Computed values

[r2SCAN] Co3Pt in P2/m: net magnetic moment = 5.99 μB/formula unit
[r²SCAN+D4] Te2SeO7 in Pnma: net magnetic moment = 0.00 μB/formula unit
[r²SCAN+U] Ti3Ru2Ir3Si2O20 in Cmm2 (remark: the magnetic order is undecided): net magnetic moment = 1.45 μB/formula unit
[r2SCAN] Mo2Ru5BeB2 in P4/mbm: net magnetic moment = 0.00 μB/formula unit
[r2SCAN] Ti5InC4 in R3m: net magnetic moment = 0.00 μB/formula unit
[LDA] L21 Ru2FeSn: net magnetic moment = 3.93 μB/formula unit
[HSE06] Ba3Zn2P4 in C2/m: net magnetic moment = 0.00 μB/formula unit
[r2SCAN] La2CoCuAg in P21/m: net magnetic moment = 0.00 μB/formula unit
[PBEsol] Heusler HfCo2Sn: net magnetic moment = 1.96 μB/formula unit
[LAK] MoCo3 in Pm-3m (remark: another spin order may be lower): net magnetic moment = 7.11 μB/formula unit
[r²SCAN+rVV10] MgZnO2 in Pmc21: net magnetic moment = 0.00 μB/formula unit
[PBE] ZnTiH6 in Imma (remark: another spin order may be lower): net magnetic moment = 0.65 μB/formula unit